Calculated properties

Calculations on Ti migration by the interstitial mechanism in GaN (wurtzite, charge +3, unpaired electrons: 1) with RPA+ on HSE06's orbitals (remark: this method missed its lab check) yield a migration barrier in the (0 0 1) plane of 2.08 eV.
Calculations on Ag$_{\mathrm{i}}$ migration in monoclinic HfO$_2$ (+2 charge state, unpaired electrons: 1) with RPA+ on r2SCAN's orbitals (remark: The program warned of lost_moment; this method missed its lab check) yield a migration barrier in the (1 0 0) plane of 2.97 eV.
With RPA+ on HSE06's orbitals, we obtain for Mg$_{\mathrm{i}}$ migration in rutile TiO$_2$ (+2 charge state) (remark: this method missed its lab check) an energy barrier to migration along [0 0 1] of 0.34 eV.
Calculations on F$_{\mathrm{i}}$ migration in diamond-cubic Si (-1 charge state) with hybrid DFT (HSE06) yield an E$_m$ (3D) of 0.62 eV.
Calculations on Be migration by the interstitial mechanism in InP (zinc-blende, charge +2) with RPA+ on HSE06's orbitals yield an E$_m$ (3D) of 1.03 eV.
With HSE06 on a learned potential's paths, we obtain for lithium vacancy hopping in lithiowodginite (Ta$_3$LiO$_8$) (ion charge: 1, path: the easiest) a migration barrier E$_m$ of 1.05 eV.
Calculations on O$_{\mathrm{i}}$ migration in tetragonal UCs$_2$O$_4$ (I4/mmm) (path: the easiest) with r2SCAN on a learned potential's paths yield a migration barrier E$_m$ of 1.49 eV.
With r2SCAN on a learned potential's paths, we obtain for Y migration by the vacancy mechanism in Y5InGe2 (I4/mcm) (path: the easiest) a migration barrier E$_m$ of 0.85 eV.
Calculations on H$_{\mathrm{i}}$ migration in diamond-cubic Ge (+1 charge state) with hybrid DFT (HSE06) yield an E$_m$ (3D) of 0.59 eV.
Calculations on Br$_{\mathrm{i}}$ migration in wurtzite BeO (+1 charge state) with hybrid DFT (HSE06) yield a migration barrier in the (0 0 1) plane of 2.30 eV.
Calculations on zinc vacancy hopping in ZnTi$_2$N MAX phase (path: the easiest) with r2SCAN on a learned potential's paths yield a migration barrier E$_m$ of 0.40 eV.
With r2SCAN on a learned potential's paths, we obtain for zinc vacancy hopping in rhombohedral Zn$_2$GeO$_4$ (ion charge: 2, path: the easiest) a migration barrier E$_m$ of 0.72 eV.
With DFT (r2SCAN), we obtain for S$_{\mathrm{i}}$ migration in bixbyite In$_2$O$_3$ (+2 charge state) (remark: this method missed its lab check) an E$_m$ (3D) of 1.46 eV.
Calculations on diffusion of the F$_{\mathrm{O}}$-V$_{\mathrm{O}}$ complex in rutile SnO$_2$ (+1 charge state) with hybrid DFT (HSE06) (remark: The lowest form has the vacancy as far from the guest as the definition allows, so they may repel, and be kept together only by the definition; In r2SCAN, at the highest saddle, a mostly filled level lies 0.13 eV above the host's conduction edge, so with that method's gap the defect may not hold this charge there; r2SCAN's value in the smaller cell, where this and the later corrections are taken, differs from the larger cell's by 0.21 eV; this method missed its lab check) yield an E$_m$ (3D) of 2.67 eV.
With hybrid DFT (HSE06), we obtain for Br$_{\mathrm{i}}$ migration in zinc-blende AlAs (+1 charge state) (remark: not checked against measurements) an E$_m$ (3D) of 1.28 eV.
Calculations on barium vacancy hopping in benitoite-type BaSi$_4$O$_9$ (ion charge: 2, path: the easiest) with HSE06 on a learned potential's paths yield a migration barrier E$_m$ of 2.00 eV.